Simulation summary

## Li₂TaNbS₆ (R-3)
SevenNet-0 (machine-learned potential) results
cell volume (hexagonal axes, 30 atoms): 568.7 Å³

## Sr₂Ni₂SnSi₃ (Cm)
PBEsol results
volume of the unit cell (32 atoms): 615.0 Å³
volume per atom: 19.22 Å³

## MoPTe (P6₃/mmc)
r2SCAN+D4 results
unit cell volume (12 atoms): 250.4 Å³

## LaPdSiN (P4/nmm)
r2SCAN results
cell volume (Z = 2): 133.9 Å³

## BaSrHf₂O₆ (Amm2)
SevenNet-0+D3(BJ) (machine-learned potential) results
cell volume V: 285.7 Å³
number of formula units Z: 2

## Pb₄Ga₄GeS₁₂ (P-42₁c)
r2SCAN results
cell volume (Z = 2): 1014 Å³

## Fe5Co3 (I4/mmm)
PBEsol results
unit cell volume (Z = 2): 176.4 Å³
volume per atom: 11.02 Å³

## K₃Br₂Cl (Cmcm)
r2SCAN results
unit cell volume (Z = 4): 827.6 Å³

## alpha-tin monosulfide
r2SCAN+rVV10 results
unit cell volume (8 atoms): 195.7 Å³
volume per atom: 24.47 Å³

## zirconium trisulfide (P2₁/m)
r2SCAN results
cell volume (Z = 2): 173.5 Å³

## Ti₈V₂C₃N₃ (P3m1)
GFN1-xTB (tight binding) results
cell volume (16 atoms): 172.4 Å³

## Co₁₀Ge₃Si₇ (P2₁)
r2SCAN results
unit-cell volume: 438.8 Å³
number of formula units Z: 2
volume per atom: 10.97 Å³